When Zn4Hg2S3Se3 (space group P3m1) (+2% strain along the [0001] axis, no transverse cell relaxation) is calculated with DFT (LDA), the ΔE vs. the undeformed cell is 3.313 meV atom⁻¹ and the longitudinal stress in uniaxial tension (+) or compression (−) is 2.546 GPa.
When Lu2Cr2C3 (space group C2/m) (-0.8% biaxial strain in the (100) plane) is calculated with DFT (r2SCAN), the ΔE vs. the undeformed cell is 1.467 meV atom⁻¹ and the direction-averaged in-plane stress σip (positive for tension) is -2.098 GPa.
When 2H-SnS2 (space group P-3m1) (+1.6% biaxial strain in the (10-10) plane, other dimensions held) is calculated with BEEF-vdW, the ΔE vs. the undeformed cell is 2.487 meV atom⁻¹ and the direction-averaged in-plane stress σip (positive for tension) is 0.995 GPa.
When 2H-tungsten diselenide (sheared by +1.2% between the [11-20] and [1-100] axes) is calculated with rVV10, the ΔE vs. the undeformed cell is 0.659 meV atom⁻¹ and the shear component of the stress tensor is 0.817 GPa.
We ran EAM (force field) on Pt9Zr2Mg (space group P4/mmm) (+1% (110) biaxial strain) and found that its ΔE vs. the undeformed cell is 0.645 meV atom⁻¹ and its direction-averaged in-plane stress σip (positive for tension) is 0.651 GPa.
We ran DFT (r2SCAN) on GaIn3Mg2O8 (space group R-3m) (-3.6% (11-20) biaxial strain) and found that its ΔE vs. the undeformed cell is 27.12 meV atom⁻¹ and its direction-averaged in-plane stress σip (positive for tension) is -9.922 GPa.
We ran EAM (force field) on fcc palladium (-1.6% [111] uniaxial strain) and found that its ΔE vs. the undeformed cell is 2.087 meV atom⁻¹ and its longitudinal stress in uniaxial tension (+) or compression (−) is -2.823 GPa.
When CdLaCsTe3 (space group Cmcm) (-0.75% [100] uniaxial strain) is calculated with PET-OMat-S (machine-learned potential), the ΔE vs. the undeformed cell is 0.260 meV atom⁻¹ and the longitudinal stress in uniaxial tension (+) or compression (−) is -0.265 GPa.
When AgCNS (space group Pnnm) (+0.75% (001) biaxial strain) is calculated with DFT-PBEsol, the ΔE vs. the undeformed cell is 0.170 meV atom⁻¹ and the direction-averaged in-plane stress σip (positive for tension) is 0.160 GPa.
We ran DFT-PBEsol on Sr6Bi3IBr2 (space group C2/m) (+1.5% biaxial strain in the (001) plane) and found that its ΔE vs. the undeformed cell is 2.213 meV atom⁻¹ and its direction-averaged in-plane stress σip (positive for tension) is 0.623 GPa.
When hexagonal chromium disilicide (under biaxial strain of -1.5% in the (0001) plane, other dimensions fixed) is calculated with DFT (LDA), the ΔE vs. the undeformed cell is 8.956 meV atom⁻¹ and the direction-averaged in-plane stress σip (positive for tension) is -8.676 GPa.
When Cd4Mg2TeSSe4 (space group C2/m) (-1.5% (001) biaxial strain) is calculated with DFT (r2SCAN), the ΔE vs. the undeformed cell is 3.964 meV atom⁻¹ and the direction-averaged in-plane stress σip (positive for tension) is -1.916 GPa.
We ran DFT-PBEsol on YCu4Zn2 (space group I4/mmm) (+2.25% biaxial strain in the (001) plane) (remark: doubtful: two programs disagree under PBEsol) and found that its ΔE vs. the undeformed cell is 10.23 meV atom⁻¹.
When tin carbide (space group P4_2/mnm) (-0.5% [001] uniaxial strain) is calculated with rev-vdW-DF2, the ΔE vs. the undeformed cell is 0.335 meV atom⁻¹ and the longitudinal stress in uniaxial tension (+) or compression (−) is -1.178 GPa.
We ran r²SCAN+D3(BJ) on SnZr2S2Se4 (space group P3m1) (+2.4% strain along the [11-20] axis, no transverse cell relaxation) and found that its ΔE vs. the undeformed cell is 5.251 meV atom⁻¹ and its longitudinal stress in uniaxial tension (+) or compression (−) is 2.754 GPa.
We ran DFT-PBEsol on GeSi10C (space group P3m1) (-3% biaxial strain in the (0001) plane) and found that its ΔE vs. the undeformed cell is 22.32 meV atom⁻¹ and its direction-averaged in-plane stress σip (positive for tension) is -6.441 GPa.
We ran MACE-MPA-0+D3(BJ) (machine-learned potential) on InGa3P3As (space group Amm2) (+1% uniaxial strain along [001], other dimensions held) and found that its ΔE vs. the undeformed cell is 0.802 meV atom⁻¹ and its longitudinal stress in uniaxial tension (+) or compression (−) is 1.140 GPa.
We ran MACE-MPA-0+D3(BJ) (machine-learned potential) on UCdO4 (space group R-3m) (+4.5% biaxial strain in the (0001) plane) and found that its ΔE vs. the undeformed cell is 28.28 meV atom⁻¹ and its direction-averaged in-plane stress σip (positive for tension) is 7.442 GPa.
We ran DFT-PBEsol on scheelite-type scandium vanadate (-1.5% (001) biaxial strain) and found that its ΔE vs. the undeformed cell is 5.153 meV atom⁻¹ and its direction-averaged in-plane stress σip (positive for tension) is -5.469 GPa.
When In2YNaBr6 (space group R3) (sheared by +3.6% between the [0001] and [11-20] axes) is calculated with DFT (LDA), the ΔE vs. the undeformed cell is 0.778 meV atom⁻¹ and the shear component of the stress tensor is 0.223 GPa.
When MoTa7 (space group R-3m) (+2.4% [1-100] uniaxial strain) is calculated with PET-OMat-S (machine-learned potential), the ΔE vs. the undeformed cell is 3.223 meV atom⁻¹ and the longitudinal stress in uniaxial tension (+) or compression (−) is 2.466 GPa.
When rock-salt CaO (space group Fm-3m) (-2.4% uniaxial strain along [110]) is calculated with r²SCAN+rVV10, the ΔE vs. the undeformed cell is 5.342 meV atom⁻¹ and the longitudinal stress in uniaxial tension (+) or compression (−) is -5.009 GPa.
We ran MEAM (force field) on iron palladium (space group I4_1/amd) (-0.5% (001) biaxial strain) and found that its ΔE vs. the undeformed cell is 0.301 meV atom⁻¹ and its direction-averaged in-plane stress σip (positive for tension) is -0.720 GPa.
When In2KCsO2 (space group Cm) (sheared by +3.6% between the [001] and [010] axes) is calculated with PET-OMat-S (machine-learned potential), the ΔE vs. the undeformed cell is 1.485 meV atom⁻¹ and the shear component of the stress tensor is 0.488 GPa.
When K3TaSeTe3 (space group R3m) (+0.5% uniaxial strain along [0001]) is calculated with MACE-MPA-0 (machine-learned potential), the ΔE vs. the undeformed cell is 0.071 meV atom⁻¹ and the longitudinal stress in uniaxial tension (+) or compression (−) is 0.113 GPa.
When CdMgSe2 (space group P-4m2) (under biaxial strain of -3.6% in the (001) plane, other dimensions fixed) is calculated with TM, the ΔE vs. the undeformed cell is 26.96 meV atom⁻¹ and the direction-averaged in-plane stress σip (positive for tension) is -4.592 GPa.
When Cu2Al2SeS3 (space group C2) (+1% uniaxial strain along [010]) is calculated with DFT (LDA), the ΔE vs. the undeformed cell is 0.388 meV atom⁻¹ and the longitudinal stress in uniaxial tension (+) or compression (−) is 0.681 GPa.
We ran vdW-DF-cx on Pb2Tl2S3 (space group C2/m) (-1% (001) biaxial strain) and found that its ΔE vs. the undeformed cell is 1.191 meV atom⁻¹ and its direction-averaged in-plane stress σip (positive for tension) is -0.686 GPa.
We ran DFT (LDA) on Sc2SbAsO6 (space group R3m) (under biaxial strain of +1.6% in the (10-10) plane, other dimensions fixed) and found that its ΔE vs. the undeformed cell is 4.511 meV atom⁻¹ and its direction-averaged in-plane stress σip (positive for tension) is 3.150 GPa.
When Li5HCl4 (space group I4/mmm) (+2% [110] uniaxial strain) is calculated with DFT-PBEsol, the ΔE vs. the undeformed cell is 0.826 meV atom⁻¹ and the longitudinal stress in uniaxial tension (+) or compression (−) is 0.971 GPa.
When iron disilicide (space group Fm-3m) (under biaxial strain of +1% in the (111) plane, other dimensions fixed) is calculated with MACE-MPA-0 (machine-learned potential), the ΔE vs. the undeformed cell is 2.593 meV atom⁻¹ and the direction-averaged in-plane stress σip (positive for tension) is 3.110 GPa.
When Pb4Mg3S7 (space group R-3m) (+0.75% [0001] uniaxial strain) is calculated with PET-MAD-S 1.6 (machine-learned potential), the ΔE vs. the undeformed cell is 0.343 meV atom⁻¹ and the longitudinal stress in uniaxial tension (+) or compression (−) is 0.659 GPa.